Q: What does DFT (LDA) give for Cd1 Hg2 Mn1 S4 in No. 8 (remark: not the ground state)?
A: The magnetic moment is 4.99 μB/formula unit.

Q: What does DFT (PBEsol) give for L10 NiFe in No. 123?
A: The net moment per formula unit is 3.15 μB.

Q: What does DFT (r2SCAN) give for Ba1 S4 W1 in No. 88?
A: The total spin moment is 0.00 μB per formula unit.

Q: What does DFT (r2SCAN) give for B4 Ba1 O7 in No. 62?
A: The magnetic moment per formula unit is 0.00 μB.

Task: estimate the DFT (r2SCAN) result for CeNb3O9 in Ima2.
Answer: net moment 0.00 μB per formula unit

Q: What does DFT (PBE) give for Co1 Na5 O2 S1 in No. 123 (remark: other calculations of this phase find no net moment)?
A: The net magnetic moment is 2.00 μB/formula unit.

Task: estimate the DFT (r2SCAN) result for C2 S2 Ti3 in No. 166.
Answer: magnetic moment 0.00 μB/formula unit

Q: What does RPBE give for cubic NiCr$_{2}$O$_{4}$?
A: The total spin moment per formula unit is 4.00 μB.

Task: estimate the DFT (PBE) result for InVNAs in P3m1 (remark: another spin order may be lower).
Answer: magnetic moment 1.09 μB/formula unit

Q: What does DFT (r2SCAN) give for Be14 Ni3 Sc2 in No. 166?
A: The magnetic moment per formula unit is 0.00 μB.

Task: estimate the hybrid DFT (HSE06) result for NaMnF3 in Cmcm.
Answer: net magnetic moment per formula unit 0.00 μB

Task: estimate the DFT (r2SCAN) result for B4 C1 in No. 8.
Answer: net moment 0.00 μB per formula unit

Task: estimate the r²SCAN+rVV10 result for NpF3 in P63/mmc.
Answer: magnetic moment per formula unit 4.0 μB

Q: What does DFT (r2SCAN) give for ZnAlPS in Pmn21?
A: The magnetic moment is 0.00 μB/formula unit.

Task: estimate the r²SCAN+rVV10 result for Rb2USe2Br2 in I4/mmm.
Answer: net moment per formula unit 0.00 μB

Task: estimate the rev-vdW-DF2 result for Cl1 Ne63 in No. 225 (remark: the magnetic order is undecided).
Answer: magnetic moment 1.00 μB/formula unit

Q: What does DFT (PBEsol) give for Al2 Ni1 Sc1 in No. 63?
A: The net magnetic moment is 0.00 μB per formula unit.

Q: What does DFT (r2SCAN) give for Fe1 O3 Rb3 in No. 11?
A: The magnetic moment is 0.00 μB/formula unit.

Q: What does DFT (r2SCAN) give for Ag3 O2 Rb1 in No. 67?
A: The total spin moment is 0.00 μB/formula unit.

Task: estimate the DFT (PBEsol) result for C1 V1 Zr2 in No. 194 (remark: another spin order may be lower).
Answer: net magnetic moment 1.12 μB/formula unit

Task: estimate the vdW-DF3-opt2 result for SiAsS in Pnna.
Answer: total spin moment per formula unit 0.00 μB

Task: estimate the DFT (r2SCAN) result for Y2RhGe in P21/m.
Answer: net magnetic moment per formula unit 0.00 μB

Task: estimate the DFT (r2SCAN) result for Zn3In2N4 in R-3m.
Answer: net magnetic moment 0.00 μB/formula unit

Task: estimate the r²SCAN+D4 result for As3 Ge1 Si2 in No. 12.
Answer: magnetic moment 0.00 μB/formula unit

Task: estimate the hybrid DFT (HSE06) result for In1 N4 P1 Zn2 in No. 31.
Answer: net magnetic moment per formula unit 0.00 μB

Q: What does DFT (PBEsol) give for S5 Ta1 V1 in No. 6?
A: The total magnetic moment is 0.00 μB/formula unit.

Task: estimate the RPBE result for Fe3 Mn1 in No. 12.
Answer: total magnetic moment per formula unit 0.00 μB

Q: What does BLYP give for Al3 Co3 Cu1 Ru1 in No. 99 (remark: another spin order may be lower)?
A: The total magnetic moment is 3.16 μB/formula unit.

Task: estimate the DFT (r2SCAN) result for Ni1 Rh4 in No. 166.
Answer: total magnetic moment 1.19 μB per formula unit

Task: estimate the DFT (PBEsol) result for Co1 H4 Ni3 in No. 221 (remark: other calculations of this phase find no net moment).
Answer: net magnetic moment 1.0 μB per formula unit

Q: What does DFT (r2SCAN) give for O12 Ta6 Y1 in No. 44?
A: The total magnetic moment per formula unit is 0.00 μB.

Task: estimate the r²SCAN+rVV10 result for Hf2 In2 Lu1 Nb3 in No. 123.
Answer: total magnetic moment 0.2 μB per formula unit